Formula	Space group	Case	Theory	Remark	Result
Tl₂TiCl₆	Fm-3m	-	r2SCAN+rVV10 shifted to the HSE06 gap	-	refractive index n (λ → ∞) 2.14; high-frequency dielectric constant 4.58; n(589 nm) 2.26; reciprocal dispersive power 12; photon energy hν at the 1 per micron onset of direct absorption 3.39 eV; calculated absorption edge offset above Eg 0.39 eV
BiSbSeTe₂	R3m	-	r2SCAN+rVV10	doubtful: it includes the strain energy of another functional's geometry	E_form -0.3 eV atom⁻¹
CdCN₂ (cadmium carbodiimide)	R-3m	-	GAM	-	calculated electronic band gap 2.6 eV
pseudowollastonite-type barium metagermanate	-	conduction electrons	r2SCAN + SOC	-	900 K Seebeck coefficient when doped to 1e+18 carriers per cubic centimeter -538 μV/K; 900 K Seebeck coefficient when doped to 1e+19 carriers per cubic centimeter -341 μV/K; 900 K Seebeck coefficient when doped to 1e+20 carriers per cubic centimeter -158 μV/K
Ni₂SbO₃	P-1	-	r2SCAN+U	-	E_form -0.9 eV atom⁻¹
W₃Ge₂	P6₃/mmc	-	DFT-r2SCAN	-	E_form 0.3 eV atom⁻¹
Fe₆CoGe	Fm-3m	-	DFT-r2SCAN	-	crystal density 8.08 g/cm^3; decomposition energy ΔEd (compound minus competing phases) 109 meV/atom; cohesion energy 4.57 eV atom⁻¹; total density of states (TDOS) at EF 0.85 per eV per atom
In₃SbSe₂	Immm	at a pressure of 0.5 GPa	DFT (LDA)	-	lowest zone-centre optic mode frequency (negative when imaginary) 46.99 cm^-1
Sn₄GeSe₅(110) slab	I4	13.1 Å thin film	DFT (LDA)	-	surface ionization potential 4.5 eV
MnNi₆Al	Fm-3m	-	DFT-r2SCAN	-	crystal density 8.16 g/cm^3; decomposition energy ΔEd (compound minus competing phases) 17 meV/atom; cohesion energy 4.64 eV atom⁻¹; total density of states (TDOS) at EF 0.54 per eV per atom
Y2Ni2Ge3	Cmcm	-	DFT-r2SCAN	-	Y 4d partial density of states at the Fermi level per eV per Y atom 0.50; Ni 3d partial density of states at the Fermi level per eV per Ni atom 0.63; Ge 4s partial density of states at the Fermi level per eV per Ge atom 0.017; Ge 4p partial density of states at the Fermi level per eV per Ge atom 0.25
PdCo₂PtSn₂	P3m1	same cell size and shape as PdCo₂PtGe₂	HLE17	-	electronic DOS in a window of about ±0.2 eV centered on the Fermi energy 0.579 states/eV per atom